Computed values

Co3 Ga4 Hf2 in Fmmm; r2SCAN meta-GGA; field gradient Vzz (Hf): 11.8 ×10²¹ V/m²; field gradient's asymmetry (Hf): 0.79; quadrupole coupling size (Hf): 958 MHz; highest NQR line (Hf): 192 MHz; field gradient Vzz (Ga): -6.21 ×10²¹ V/m²; field gradient's asymmetry (Ga): 0.55
RhSn on 6H-SiC(0001); r2SCAN with HSE06 band edges (remark: this method failed its lab check); electron barrier: 1.28 eV; hole barrier: 1.63 eV
Ge1 K1 S3 Y1 in P2_1/m; r2SCAN+rVV10; hole mass (along b): 0.39 m_e; hole mass (at 3° from [101]): 2.3 m_e; hole mass (at 13° from [10−1]): 26 m_e
Bi4Te3Se3 in Cm; HSE06 + SOC; undoped Seebeck coefficient (300 K): -27 μV/K; undoped Seebeck coefficient (600 K): -22 μV/K; undoped Seebeck coefficient (900 K): -28 μV/K
Al1 In2 N3 in P3m1, at 15 GPa; B1WC; volume: 13 Å³/atom
TiCu4Zn3 in P4/mmm; r2SCAN meta-GGA; formation energy: -0.1 eV/atom
Ba8 Cu1 Ga2 in C2/m; r2SCAN meta-GGA; quadrupole coupling size (Ga): 16.5 MHz; highest NQR line (Ga): 9.05 MHz
O1 Pb1 Zr3 in Cmcm, (130) facet, top layer Pb, then 3 Zr; r2SCAN meta-GGA; surface energy: 1.0 J/m2
S3 Sn1 Zr1 in Pnma, antisite Zr on the Sn sublattice (Zr_Sn); r2SCAN+rVV10 with HSE06 band edges (remark: further charges may be stable); transition level above valence band (+2/+1): 1.00 eV; transition level below conduction band (+2/+1): 0.53 eV
K2HfS3 in Cmcm; r2SCAN+rVV10; distance to the next valence band: 0.20 eV
magnesium selenide in R3m; r2SCAN meta-GGA (remark: without LO-TO splitting); highest zone-center phonon: 314 cm-1
MoOs/a-Al2O3 gate stack; r2SCAN with HSE06 band edges (remark: a learned potential made the glass; doubtful); hole barrier: 4.18 eV
CsRb2YCl6 in P21/c; r2SCAN+rVV10; energy above hull: 34 meV/atom; cohesive energy: 3.97 eV/atom; density: 2.93 g/cm³
alpha-SnO in P4/nmm, In on Sn's site next to a vacancy of O; HSE06 hybrid DFT; binding energy (positive if they attract) (In_Sn(-1) + v_O(+2) → In_Sn–v_O(+1)): 0.59 eV; binding energy (positive if they attract) (In_Sn(-1) + v_O(0) → In_Sn–v_O(-1)): 0.09 eV
N1 Nb1 Sn3 in Pm-3m; PET-OMat-S (machine-learned potential); lowest optical phonon at the zone centre (negative if imaginary): -68.77 cm⁻¹
RaZnP2O7 in P-1; r2SCAN meta-GGA; energy above hull: 0.0 meV/atom; cohesive energy: 5.29 eV/atom; density: 5.13 g/cm³; formation energy with spin-orbit coupling: -2.601 eV/atom
Mg1 Pt1 Sc1 in Pnma, neutral antisite Sc on the Mg sublattice (Sc_Mg), 24 atoms per supercell; DFT (PBEsol); density of states within about 0.4 eV of the Fermi level: 0.723 states/eV per atom
ordered Cd0.5Zn0.5Se0.5S0.5 in R3m; r2SCAN + SOC; valence spin splitting: 0.00 meV; conduction spin splitting: 0.00 meV
Cl6 Cr1 Ni1 Tl1 in P312; r2SCAN+U+rVV10; energy above hull: 42 meV/atom; density: 3.78 g/cm³; formation energy with spin-orbit coupling: -1.196 eV/atom
Ba3 Cu2 O9 Ru1 in P-3m1, temperature: 300 K; r2SCAN meta-GGA (remark: metallic, and in good metals electrons carry most of the heat; the lattice part leaves out scattering by electrons, so may be too high); lattice thermal conductivity: 2.0 W/(m K); isotopically pure lattice thermal conductivity: 2.0 W/(m K); lattice thermal conductivity in 100 nm grains: 1.8 W/(m K); lattice thermal diffusivity: 0.73 mm²/s; isochoric heat capacity: 2.79 MJ/(m³ K); heat capacity weighted anharmonic linewidth percent of frequency: 4.8
Al1 Cu3 Ge4 Sr2 in P-4m2; r2SCAN meta-GGA; interband ε2 (3 eV): 15; interband ε2 (5 eV): 7.8
La2TiO5 in Pnma, Cl on O's site, site 4c at 0.26 0.25 0.38, in the growth that favours it most; r2SCAN with HSE06 band edges; formation energy with Fermi level in mid gap: 0.18 eV
Co1 In4 Pd1 in P4/mmm; HSE12s; density of states within about 0.4 eV of the Fermi level: 0.406 states/eV per atom
Br1 Li3 Mg2 O6 in C2/m; r2SCAN meta-GGA; electron density of states mass: 1.8 m_e; effective density of conduction states at 300 K: 6e+19 per cm³; distance to the next conduction band: 0.44 eV; hole mass: 2.0 m_e; hole density of states mass: 4.6 m_e; effective density of valence states at 300 K: 2.5e+20 per cm³
C8H6CrO4 in P-1; r2SCAN+rVV10; elastic constant (C44): 5.5 GPa; elastic constant (C55): 7.3 GPa; elastic constant (C66): 2.6 GPa; elastic constant (C14): -0.3 GPa; elastic constant (C15): 0.3 GPa; elastic constant (C16): -1.5 GPa
Ba1 F5 Sc1 in Immm; r2SCAN meta-GGA; elastic constant (C44): 5.2 GPa; elastic constant (C55): 2.5 GPa; elastic constant (C66): 34.2 GPa
C16H10BrF3N2O in P-1; r2SCAN+rVV10; energy above hull: 346 meV/atom; cohesive energy: 5.17 eV/atom; density: 1.75 g/cm³
Cs3 H9 Ir2 in P6_3/mmc; r2SCAN + SOC; valence spin splitting: 0.00 meV; valence spin splitting coefficient α: 0.00 eV Å; conduction spin splitting: 0.00 meV; conduction spin splitting coefficient α: 0.00 eV Å
MgCoCl4·8H2O in P-1; r2SCAN+U+rVV10; distance to the next valence band of its spin: 0.01 eV
amorphous Ti80Nb14Pb6 oxide; r2SCAN+rVV10 (remark: a learned potential made the glass); density: 4.45 g/cm³
TmWO4Cl in P-1; r2SCAN meta-GGA; electron effective mass: 1.70 m_e
Ba1 Sn2 in Fd-3m; r2SCAN meta-GGA; formation energy: -0.6 eV/atom